{"formula": "intermetallic Ca₃NiSn₃", "sg": "C2/m, No. 12", "xc": "r²SCAN", "average Bader charge of Ca [e]": 1.36, "average Bader charge of Ni [e]": -0.73, "average Bader charge of Sn [e]": -1.12}
{"formula": "SrCaSF₂", "sg": "I4mm, No. 107", "case": "superlattice with 1/1 periodicity", "xc": "r²SCAN", "E_form [eV atom⁻¹]": -3.43}